BaLaAuTe3 (Cmcm) | r2SCAN + SOC (remark: The undoped crystal's own electrons and holes change the coefficient by 10 μV/K or more up to 10¹⁸ per cm³ at 900 K, and the second set's often at heavier doping and lower temperature too. Those values hang on the gap, and on giving electrons and holes the same relaxation time. r2SCAN usually makes a gap too narrow. HSE06 gives these bands a gap of 1.17 eV) | undoped Seebeck coefficient at 600 K in the density-of-states scattering model: 471 μV/K | undoped Seebeck coefficient at 900 K in the density-of-states scattering model: 224 μV/K
cubic PbSe(111)/hexagonal AcCl3(10-10) interface | r2SCAN+rVV10 with HSE06 band edges | E_v(PbSe) - E_v(AcCl3): 3.55 eV | E_c(PbSe) - E_c(AcCl3): -2.41 eV
Ba2Bi2O7 (Imma), 300 K | r2SCAN | phonon thermal conductivity (κ_ph): 2.9 W/(m K) | lattice contribution to thermal conductivity in the isotopically pure limit: 2.9 W/(m K) | lattice thermal conductivity κ_L for 100 nm grains: 2.0 W/(m K) | lattice thermal diffusivity α_L: 1.4 mm²/s | isochoric volumetric heat capacity: 2.12 MJ/(m³ K) | heat-capacity-weighted anharmonic linewidth-to-frequency ratio in percent: 3.3
LiTl3Zr3S8 (R-3m) | r2SCAN shifted to the HSE06 gap | refractive index perpendicular to the c axis at 589 nm: 3.06 | c-axis refractive index at 589 nm: 3.34